According to r²SCAN, CaScAsSe [R3m] (temperature: 300) has a κph ∥ c (300 K, BTE, r2SCAN) of 7.86 W m-1 K-1.
According to r²SCAN, ZnGa4P4S [R3m] (temperature: 300, grain: 20) has a κph ∥ c (300 K, BTE, r2SCAN) of 30.97 W m-1 K-1.